DFT results

crystal  symmetry  system  method  result
monoclinic EuPSe$_3$  P2$_1$/c, monoclinic  absolute temperature 600 K  r²SCAN+rVV10  cubic forces at classical thermal displacements percent of harmonic 27; four phonon percent of heat carrying phonons scattering 12; tunnelling percent of conductivity 24
triclinic ordered Ga$_{1.75}$Al$_{0.25}$O$_3$  P$\bar{1}$, triclinic  absolute temperature 600 K  r2SCAN meta-GGA  cubic forces at classical thermal displacements percent of harmonic 20; four phonon percent of heat carrying phonons scattering 7
V2MoSiO6  P1  at 300 K  r²SCAN+U  cubic forces at classical thermal displacements percent of harmonic 14; four phonon percent of heat carrying phonons scattering 2; tunnelling percent of conductivity 2
rhombohedral Mg$_3$InGaO$_6$  R3m, rhombohedral  absolute temperature 600 K  r2SCAN meta-GGA  cubic forces at classical thermal displacements percent of harmonic 24; four phonon percent of heat carrying phonons scattering 14; tunnelling percent of conductivity 5